First-principles data

At the r²SCAN level, a substitutional In impurity at the Mg site (InMg) (10-fold site) in orthorhombic SrMg5Zn2 [Immm] (substitution level 1/15) shows an energy of substitution of -0.49 eV.
According to HSE06, a substitutional Ni impurity at the Mg site (NiMg) in magnesium aluminium oxide spinel [Fd-3m] (substitution level 1/8) (remark: doubtful: it includes the strain energy of another functional's geometry) has an energy of substitution of 3.23 eV.
According to PBEsol, a substitutional As impurity at the Te site (AsTe) (4-fold site) in monoclinic K2Te5 [C2/m] (substitution level 1/20) (remark: doubtful) has an energy of substitution of 0.77 eV.
At the HSE06 level, a substitutional Mg impurity at the Zn site (MgZn) (site 1 of 2) in tetragonal Cd2Hg3Zn3S8 [P-4] (substitution level 1/6) (remark: doubtful: it includes the strain energy of another functional's geometry) shows an energy of substitution of -1.22 eV.